Simulation summary

formula; space group; system; functional; calculated band gap [eV]
Al2InAg3Se6; I-4; at 6 GPa; HSE06; 2.0